MgSrBaAsP (Cmc2₁, orthorhombic) by HSE06+SOC -> intrinsic conductivity normalised by the relaxation time τ at 900 K 0.00037 ×10¹⁸ per Ω m s
La-Au-In-Ga compound LaAuInGa (F-43m, cubic) by r²SCAN -> formation enthalpy -0.6 eV per atom
sodium silver thallium selenide NaAg₂TlSe₂ (P-3m1, trigonal), (11-20) surface plane, 11.1 Å film by HSE06 -> calculated energy gap 1.2 eV
strontium hafnium vanadium oxide SrHfV₂O₈ (C2/m, monoclinic) by r²SCAN -> electron effective mass me* along the b direction 0.81 m_e, a-axis electron effective mass 1.2 m_e, electron effective mass along c 4.5 m_e
Rh₄MoV₂LiSb₄ (P-42m, tetragonal), double counting: fixed, bands: pbesol, kelvin: 600 by PBEsol+DMFT at 600 K with a fixed double counting -> smaller of the magnetic-ion shares of the valence and conduction band edge states in DMFT, taken as 0 when no gap exists or a wide band sets it 0.00 %
vanadium monoboride (VB) (Pnma, orthorhombic) by r²SCAN -> Im ε_inter at ħω = 3 eV 18, Im ε_inter at ħω = 5 eV 13
Pu-Rh compound PuRh₂ (Fd-3m, cubic), palladium at the rhodium position, 1 in 16 by LDA -> mean density of states in a window of roughly ±0.4 eV centred on EF 2.189 states/eV per atom, DOS spin polarization near EF 74.43 %, total spin magnetic moment of the cell 38.39 Bohr magnetons, largest local spin magnetic moment μ_spin 4.699 Bohr magnetons
gadolinium tungsten oxide Gd₆WO₁₂ (R-3, rhombohedral), at 300 K by r²SCAN -> frequency at 50% cumulative lattice thermal conductivity for 100 nm grains 60 cm-1, frequency at 90% cumulative lattice thermal conductivity for 100 nm grains 218 cm-1